Calculated properties

Crystal, Symmetry, Theory, Result
BaMg₂Sb₂, P3̄m1, r2SCAN+rVV10, cell volume V (5 atoms) 160.7 Å³
Y6C3N2, C2/m, r2SCAN+rVV10, cell volume V (22 atoms) 385.9 Å³
Ge₅S₂Te₃, Cm, PET-OMat-S (machine-learned potential), cell volume V 513.6 Å³; number of formula units Z 2
Cr₂ZnC, R3̄m, SevenNet-0 (machine-learned potential), cell volume V (hexagonal axes) 141.3 Å³; number of formula units Z 3
Ga₄Ge₂SeS, I4̄, DFT-PBEsol, cell volume V 368.6 Å³; number of formula units Z 2; volume per atom 23.04 Å³
VCu₃, Fm3̄m, DFT-r2SCAN, cell volume V 190.4 Å³; number of atoms in the cell 16
CaZn₂As₂, P3̄m1, PBEsol+D3, cell volume V (5 atoms) 99.68 Å³; volume per atom 19.94 Å³
Al₂CrBO₆, P1, r2SCAN+U, cell volume V 170.6 Å³; number of formula units Z 2